Calculated properties

LDA+U predicts that Pb2ScSbO6 in Amm2 has a unit cell volume (20 atoms) of 261.8 Å³.
MACE-MPA-0 (machine-learned potential) gives V4Ni in C2/m a unit cell volume of 128.4 Å³ and a number of formula units Z of 2.
DFT-PBEsol gives tetragonal Mg$_2$STe in P$\bar{4}$m2, no. 115 a unit cell volume of 109.8 Å³, a number of formula units Z of 1 and a volume per atom of 27.45 Å³.
DFT-r2SCAN predicts that rhombohedral CaHgCl$_3$ in R3c, no. 161 has a unit cell volume (hexagonal axes, Z = 6) of 856.9 Å³.
DFT-PBE predicts that orthorhombic ZrSnS$_4$ in Imma, no. 74 has a unit cell volume of 585.5 Å³ and a number of atoms in the cell of 24.
PET-OMAD-S+D3(BJ) (machine-learned potential) predicts that trigonal Mg$_2$Al$_2$S$_2$Se$_3$ in P$\bar{3}$m1, no. 164 has a unit cell volume (Z = 1) of 187.7 Å³.
DFT-PBEsol gives zinc-blende SiGe a unit cell volume of 169.8 Å³ and a number of formula units Z of 4.
r²SCAN+D3(BJ) gives trigonal Lu$_2$Bi$_2$AsCl in P3m1, no. 156 a unit cell volume of 339.4 Å³ and a number of formula units Z of 2.